Computed values

Compound	Symmetry	Functional	Result
AuAg2Rb3Cl6	C2/m	hybrid DFT (HSE06)	conventional cell volume 1053 Å³; number of atoms in the cell 24
potassium tetrafluoronickelate(II)	I4/mmm	DFT (PBEsol)	conventional cell volume (Z = 2) 205.8 Å³
MnNiSrAs2	I-4m2	DFT (PBEsol)	conventional cell volume (10 atoms) 185.7 Å³
Cu5Pd6Se	Immm	DFT (r2SCAN)	conventional cell volume 329.3 Å³; number of atoms in the cell 24
Mo4V2C3	P31m	HISS	conventional cell volume (9 atoms) 103.8 Å³
Rb2Cs3I5	C2/m	PET-MAD-S 1.6 (machine-learned potential)	conventional cell volume 1105 Å³; number of formula units Z 2
Bi5Hg2Li5	P4mm	r2SCAN+rVV10	conventional cell volume 283.7 Å³; number of atoms in the cell 12
Ti4N3	C2/m	DFT (r2SCAN)	conventional cell volume (14 atoms) 150.2 Å³